According to r²SCAN, La5In2Ga (Pbam) has a hyperbolic bandwidth of 0.00 eV and an interband ε2 averaged over 800–2500 nm of 42.
According to r²SCAN, LaAgZn2 (No. 62) has a hyperbolic bandwidth of 0.00 eV and an interband ε2 averaged over 800–2500 nm of 45.
At the r²SCAN level, LaRhGa5 (No. 123) shows a hyperbolic bandwidth of 0.00 eV and an interband ε2 averaged over 800–2500 nm of 32.
According to r²SCAN, Sr2Rh3Ge (No. 166) has a hyperbolic bandwidth of 0.00 eV and an interband ε2 averaged over 800–2500 nm of 33.
According to r²SCAN, YNi2Al2 (No. 139) has a hyperbolic bandwidth of 0.00 eV and an interband ε2 averaged over 800–2500 nm of 27.
According to r²SCAN, ZrAg2 (I4/mmm) has a hyperbolic bandwidth of 0.00 eV and an interband ε2 averaged over 800–2500 nm of 30.
At the r²SCAN level, hcp Co shows a hyperbolic bandwidth of 0.00 eV and an interband ε2 averaged over 800–2500 nm of 26.
At the r²SCAN level, Ta2Ni3Si (No. 166) shows a hyperbolic bandwidth of 0.00 eV and an interband ε2 averaged over 800–2500 nm of 43.
At the r²SCAN level, Ba2Pt3AgIn4 (No. 115) shows a hyperbolic bandwidth of 0.00 eV and an interband ε2 averaged over 800–2500 nm of 35.
At the r²SCAN level, CaCu5Al2 (Immm) shows a hyperbolic bandwidth of 0.00 eV and an interband ε2 averaged over 800–2500 nm of 46.
At the r²SCAN level, PdIn6Sn2 (No. 38) shows a hyperbolic bandwidth of 0.00 eV and an interband ε2 averaged over 800–2500 nm of 88.
At the r²SCAN level, Y2PtSe (No. 166) shows a hyperbolic bandwidth of 0.00 eV and an interband ε2 averaged over 800–2500 nm of 19.
At the r²SCAN level, Ag2AuSb (No. 139) shows a hyperbolic bandwidth of 0.00 eV and an interband ε2 averaged over 800–2500 nm of 40.
According to r²SCAN, Au5In3 (Cmmm) has a hyperbolic bandwidth of 0.00 eV and an interband ε2 averaged over 800–2500 nm of 41.
According to r2SCAN+rVV10, Au2BiSb2 (R-3m) has a hyperbolic bandwidth of 0.00 eV and an interband ε2 averaged over 800–2500 nm of 38.
At the r²SCAN level, ordered CaRh2Sb0.5As1.5 (No. 115) shows a hyperbolic bandwidth of 0.00 eV and an interband ε2 averaged over 800–2500 nm of 36.
At the r²SCAN level, CaCu5-type ThFe5 shows a hyperbolic bandwidth of 0.00 eV and an interband ε2 averaged over 800–2500 nm of 37.
According to r²SCAN, SrPd2Ge2 (I4/mmm) has a hyperbolic bandwidth of 0.00 eV and an interband ε2 averaged over 800–2500 nm of 19.
According to r²SCAN, Y2Cu4Ga3Sn (No. 115) has a hyperbolic bandwidth of 0.00 eV and an interband ε2 averaged over 800–2500 nm of 29.
At the r²SCAN level, Ni2Cu3Ga8 (No. 65) shows a hyperbolic bandwidth of 0.00 eV and an interband ε2 averaged over 800–2500 nm of 24.
According to r²SCAN, Zr2AgN (No. 63) has a hyperbolic bandwidth of 0.00 eV and an interband ε2 averaged over 800–2500 nm of 37.
According to r2SCAN+rVV10, ordered Cs0.5Rb0.5Po2 (No. 123) has a hyperbolic bandwidth of 3.61 eV and an interband ε2 averaged over 800–2500 nm of 0.39.
According to r²SCAN, SrLa3Zn4 (No. 123) has a hyperbolic bandwidth of 0.00 eV and an interband ε2 averaged over 800–2500 nm of 34.
At the r²SCAN level, Ni6GeB2 (No. 71) shows a hyperbolic bandwidth of 0.00 eV and an interband ε2 averaged over 800–2500 nm of 50.